Hf2ZrPt4Sb4 (I-42m) by DFT-r2SCAN => powder SHG coefficient 141 pm/V, maximum SHG coefficient d for parallel pump and harmonic polarizations 192 pm/V, Miller δ 0.045 pm/V
CaZr(AsO4)2 (No. 119) by DFT-r2SCAN => powder SHG coefficient 2.44 pm/V, maximum SHG coefficient d for parallel pump and harmonic polarizations 3.33 pm/V, Miller δ 0.133 pm/V
calcium gallium aluminum oxide Ca2GaAlO5 (No. 46) by DFT-r2SCAN => powder SHG coefficient 0.73 pm/V, maximum SHG coefficient d for parallel pump and harmonic polarizations 1.16 pm/V, Miller δ 0.051 pm/V
zinc-blende CdS (F-43m) by DFT-r2SCAN => powder SHG coefficient 13.9 pm/V, maximum SHG coefficient d for parallel pump and harmonic polarizations 19.0 pm/V, refractive index 2.344, Miller δ 0.153 pm/V; vs measured: refractive index 2.5 (hawleyite, at 589 nm)
Ca2GeP2 (No. 36) by DFT-r2SCAN => powder SHG coefficient 50.4 pm/V, maximum SHG coefficient d for parallel pump and harmonic polarizations 96.4 pm/V, Miller δ 0.048 pm/V
silver aluminum sulfide AgAl5S8 (No. 216) by DFT-r2SCAN => powder SHG coefficient 3.31 pm/V, maximum SHG coefficient d for parallel pump and harmonic polarizations 4.52 pm/V, refractive index 2.439, Miller δ 0.027 pm/V
Y2Cu2O2TeSe (No. 99) by DFT-r2SCAN => powder SHG coefficient 1.67 pm/V, maximum SHG coefficient d for parallel pump and harmonic polarizations 3.78 pm/V, Miller δ 0.006 pm/V
Cd4OS3 (No. 31) by DFT-r2SCAN => powder SHG coefficient 0.44 pm/V, maximum SHG coefficient d for parallel pump and harmonic polarizations 0.99 pm/V, Miller δ 0.005 pm/V
silver zinc scandium fluoride Ag2ZnScF7 (No. 44) by DFT-r2SCAN => powder SHG coefficient 0.14 pm/V, maximum SHG coefficient d for parallel pump and harmonic polarizations 0.19 pm/V, Miller δ 0.034 pm/V
ordered W0.5Mo0.5Se2 (No. 187) by DFT-r2SCAN => powder SHG coefficient 8.23 pm/V, maximum SHG coefficient d for parallel pump and harmonic polarizations 11.9 pm/V, Miller δ 0.006 pm/V
Na3VO4·3H2O (No. 146) by DFT-r2SCAN => powder SHG coefficient 1.61 pm/V, maximum SHG coefficient d for parallel pump and harmonic polarizations 2.35 pm/V, Miller δ 0.362 pm/V
ordered Ga0.875Al0.125P (No. 216) by DFT-r2SCAN => powder SHG coefficient 32.5 pm/V, maximum SHG coefficient d for parallel pump and harmonic polarizations 44.4 pm/V, refractive index 3.018, Miller δ 0.061 pm/V
HfZr3O8 (P1) by DFT-r2SCAN => powder SHG coefficient 4.86 pm/V, maximum SHG coefficient d for parallel pump and harmonic polarizations 9.04 pm/V, Miller δ 0.079 pm/V
silver bismuth tungsten oxide AgBiW2O8 (No. 82) by DFT-r2SCAN => powder SHG coefficient 4.07 pm/V, maximum SHG coefficient d for parallel pump and harmonic polarizations 5.56 pm/V, Miller δ 0.063 pm/V
BaSrMgSi2O7 (No. 4) by DFT-r2SCAN => powder SHG coefficient 0.20 pm/V, maximum SHG coefficient d for parallel pump and harmonic polarizations 0.26 pm/V, Miller δ 0.035 pm/V
Ag3PS4 (Pmn21) by DFT-r2SCAN => powder SHG coefficient 8.79 pm/V, maximum SHG coefficient d for parallel pump and harmonic polarizations 17.2 pm/V, Miller δ 0.055 pm/V
ZnGaAsS (R3m) by DFT-r2SCAN => powder SHG coefficient 26.5 pm/V, maximum SHG coefficient d for parallel pump and harmonic polarizations 40.9 pm/V, Miller δ 0.079 pm/V
lead gallium oxide PbGa2O4 (No. 40) by DFT-r2SCAN => powder SHG coefficient 2.27 pm/V, maximum SHG coefficient d for parallel pump and harmonic polarizations 5.20 pm/V, Miller δ 0.097 pm/V
AgGaSeS (Cc) by DFT-r2SCAN => powder SHG coefficient 23.1 pm/V, maximum SHG coefficient d for parallel pump and harmonic polarizations 38.6 pm/V, Miller δ 0.110 pm/V
LaGeSbO6 (No. 149) by DFT-r2SCAN => powder SHG coefficient 0.70 pm/V, maximum SHG coefficient d for parallel pump and harmonic polarizations 1.01 pm/V, Miller δ 0.036 pm/V
LiSrB3S6 (No. 9) by DFT-r2SCAN => powder SHG coefficient 3.19 pm/V, maximum SHG coefficient d for parallel pump and harmonic polarizations 4.86 pm/V, Miller δ 0.110 pm/V
ZnTiSb2O6 (No. 1) by DFT-r2SCAN => powder SHG coefficient 7.29 pm/V, maximum SHG coefficient d for parallel pump and harmonic polarizations 12.4 pm/V, Miller δ 0.115 pm/V
Cu2CdSiTeS3 (No. 8) by DFT-r2SCAN => powder SHG coefficient 27.3 pm/V, maximum SHG coefficient d for parallel pump and harmonic polarizations 61.1 pm/V, Miller δ 0.089 pm/V
AlSbO4 (No. 109) by DFT-r2SCAN => powder SHG coefficient 0.32 pm/V, maximum SHG coefficient d for parallel pump and harmonic polarizations 0.76 pm/V, Miller δ 0.017 pm/V
C6H15BrN3NaO3 (No. 159) by DFT-r2SCAN => powder SHG coefficient 0.40 pm/V, maximum SHG coefficient d for parallel pump and harmonic polarizations 0.63 pm/V, Miller δ 0.083 pm/V
Na2CdSnS4 (I-4) by DFT-r2SCAN => powder SHG coefficient 7.80 pm/V, maximum SHG coefficient d for parallel pump and harmonic polarizations 10.7 pm/V, Miller δ 0.230 pm/V